DFT results

At the r2SCAN level, CaMg2Rh [Cmcm] shows an absorption of a small sphere in water (400 to 700 nm) of 23 μm²/μm³ and an absorption of a small sphere in water (700 to 1350 nm) of 5.8 μm²/μm³. At the r2SCAN level, RhAc2CaO6 [P2_1/c, no. 14] shows a formation energy of -2.8 eV/atom. At the r2SCAN+rVV10 level, Pd2NpSb [Cm, no. 8] shows a largest atomic moment of 3.72 μB, a magnetisation of 0.00 T, a size of the spin polarisation at Fermi level of 0.00 % and a lead of parallel spins over the best other order of -39.4 meV per magnetic atom. At the r2SCAN+rVV10 with HSE06 band edges level, As on Se's site in In2Se3 [Cc] (site 4a at 0.18 0.08 0.39, in the growth that favours it most) shows a formation energy with Fermi level in mid gap of 0.76 eV. According to r2SCAN with HSE06 band edges, a substitutional Co impurity at the Sc site (Co_Sc) in VScO4 [Cmcm, no. 63] (remark: further charges may be stable) has an emission width at 300 K (electron capture at charge +1) of 0.55 eV. At the r2SCAN level, ordered Cd0.5Zn0.5S [I-42d, no. 122] shows an elastic constant (C11) of 90.3 GPa, an elastic constant (C12) of 59.9 GPa, an elastic constant (C13) of 59.4 GPa, an elastic constant (C33) of 84.6 GPa, an elastic constant (C44) of 35.9 GPa and an elastic constant (C66) of 35.2 GPa. At the HSE06 level, Cl on O's site in cubic Y2O3 [Ia-3] shows a transition level above valence band (+1/0) of 4.89 eV, a transition level below conduction band (+1/0) of 0.77 eV, a transition level above valence band (0/-1) of 5.16 eV and a transition level below conduction band (0/-1) of 0.50 eV. According to r2SCAN, Pt12AuIn3 [P4/mmm] has a states at Fermi level with spin-orbit coupling of 0.81 per eV per atom.